We ran HSE06 on NaSbS2 in R3m and found that its volume of the unit cell (hexagonal axes, Z = 3) is 277.0 Å³.
When antiperovskite Ca₃SnO in Pm3̄m is calculated with GGA-PBEsol, the volume of the unit cell (5 atoms) is 109.2 Å³.
When La₂SbI₂ in R3̄m is calculated with r2SCAN+D3, the volume of the unit cell (hexagonal axes, 15 atoms) is 589.4 Å³.
When Ni₂AuGa in P4/mmm is calculated with r2SCAN-L, the volume of the unit cell is 52.71 Å³ and the number of formula units Z is 1.
We ran r²SCAN on PbHg₄SeTe₄ in Imm2 and found that its volume of the unit cell (Z = 2) is 729.1 Å³.
When hafnium germanate (HfGeO₄) in I4̄m2 is calculated with PET-MAD-S 1.6+D3(BJ) (machine-learned potential), the volume of the unit cell (12 atoms) is 146.2 Å³.
When Si3Ge5 in P-43m is calculated with GGA-PBEsol, the volume of the unit cell (8 atoms) is 173.0 Å³.
When ZrTiS₄ in P4̄m2 is calculated with SevenNet-l3i5 (machine-learned potential), the volume of the unit cell is 121.6 Å³, the number of formula units Z is 1 and the volume per atom is 20.27 Å³.
We ran GGA-PBEsol on CaRhNiPb₂ in I4̄m2 and found that its volume of the unit cell (10 atoms) is 218.0 Å³ and its volume per atom is 21.80 Å³.
We ran r²SCAN on Be₃B in Pnma and found that its volume of the unit cell is 121.8 Å³ and its number of formula units Z is 4.
When ordered GaSb₀.₇₅As₀.₂₅ in P4̄3m is calculated with GGA-PBEsol, the volume of the unit cell (8 atoms) is 217.1 Å³.
When lithium gallate (LiGaO₂) in Pna2₁ is calculated with revPBE+D3, the volume of the unit cell is 172.8 Å³, the number of atoms in the cell is 16 and the volume per atom is 10.80 Å³.
When CuAl3 in P-3m1 is calculated with PET-OMAD-S (machine-learned potential), the volume of the unit cell is 58.97 Å³ and the number of formula units Z is 1.
We ran GGA-PBEsol on PbRu₂O₆ in P3̄1m and found that its volume of the unit cell is 118.7 Å³, its number of formula units Z is 1 and its volume per atom is 13.19 Å³.
When Ba₂SiSe₅ in Cm is calculated with r2SCAN+rVV10, the volume of the unit cell is 484.3 Å³ and the number of formula units Z is 2.
We ran r²SCAN on InP in P42/mnm and found that its volume of the unit cell is 216.9 Å³ and its number of atoms in the cell is 8.
We ran r²SCAN on Nb₃RhIr₂ in P4/mmm and found that its volume of the unit cell (Z = 1) is 94.62 Å³.
When Mo₂ReTc in P4₂/mmc is calculated with r²SCAN, the volume of the unit cell is 121.6 Å³ and the number of atoms in the cell is 8.
We ran GAM on Ba₂Sr₂Zn₄Si₃Ge in I4mm and found that its volume of the unit cell is 600.5 Å³, its number of formula units Z is 2 and its volume per atom is 25.02 Å³.
When TiRu₂Si in Fm3̄m is calculated with r²SCAN, the volume of the unit cell is 211.7 Å³ and the number of formula units Z is 4.
When BeZnTe2 in I-42d is calculated with GGA-PBEsol, the volume of the unit cell (Z = 4) is 397.3 Å³.
We ran r²SCAN on FeCoIr₄ in Cmc2₁ and found that its volume of the unit cell (24 atoms) is 322.6 Å³ and its volume per atom is 13.44 Å³.
We ran GGA-PBEsol on copper thiophosphate (Cu₃PS₄) in Pm and found that its volume of the unit cell is 135.6 Å³ and its number of atoms in the cell is 8.
We ran GGA-PBEsol on Ca4Bi2O in I4/mmm and found that its volume of the unit cell (14 atoms) is 362.2 Å³.